DFT results

Within r2SCAN meta-GGA, TlBaIO6 (P-31c) is found to have a m*_DOS (electrons) of 0.49 mₑ, a CB effective density of states at room temperature of 8.7e+18 cm^-3, a splitting between the lowest and second-lowest conduction bands of 0.53 eV, a hole effective mass mp* of 10 mₑ, a m*_DOS,h of 13 mₑ and a hole effective density of states (Nv) at room temperature of 1.2e+21 cm^-3.

Within r2SCAN+rVV10, LaEuI4 (C2/c) is found to have a m*_DOS (electrons) of 2.4 mₑ, a CB effective density of states at room temperature of 9.5e+19 cm^-3, an energy separation to the next conduction band of the same spin of 0.00 eV, a hole effective mass mp* of 0.36 mₑ, a m*_DOS,h of 2.0 mₑ and a hole effective density of states (Nv) at room temperature of 7.2e+19 cm^-3.